Simulation summary

At the rev-vdW-DF2 level, ZrTiNb₂I₁₂ (#12) shows a net moment per formula unit of 0.23 μB. At the r2SCAN+rVV10 level, Sc₂HBr₃ (#12) shows a net moment per formula unit of 1.00 μB. At the r2SCAN level, LaPdZn (#62) shows a net magnetic moment of 0.00 μB/formula unit. At the PBE level, MnFeCo₃Ni₃ (#166) (remark: another spin order may be lower) shows a total spin moment of 11.38 μB per formula unit. At the optB86b-vdW level, AlB2-type CrB₂ (#191) (remark: in its own antiferromagnetic order) shows a total spin moment of 0.00 μB/formula unit. According to r2SCAN, Mg2V3CN4 (R-3m) (remark: the magnetic order is undecided) has a magnetic moment of 1.11 μB per formula unit. At the r2SCAN level, Mn₂BiTe (#62) shows a magnetic moment per formula unit of 8.6 μB. At the r2SCAN+rVV10 level, La₄Si₂PO₈Cl (#11) shows a net moment of 0.00 μB/formula unit. At the r2SCAN+U+rVV10 level, NiO₂ (#12) shows a magnetic moment of 0.00 μB per formula unit. According to MS-B86bl, AgRh₃Ni₅ (#42) (remark: another spin order may be lower) has a magnetic moment of 6.19 μB/formula unit. At the r2SCAN level, BaVF7 (P21/m) shows a total magnetic moment of 0.00 μB per formula unit. At the r2SCAN level, CsTiTeSe (Pmm2) (remark: another spin order may be lower) shows a total spin moment per formula unit of 1.0 μB. According to AM05, HfTi2Cu3 (P-3m1) (remark: another spin order may be lower) has a magnetic moment per formula unit of 2.3 μB. At the PBEsol level, BaZn(PO₄)F (#14) shows a magnetic moment of 0.00 μB per formula unit. According to BLYP, NaFeO₂ (#33) (remark: in its own antiferromagnetic order) has a net magnetic moment of 0.00 μB/formula unit. At the r2SCAN level, tetragonal NaAlH₄ shows a net magnetic moment of 0.00 μB per formula unit.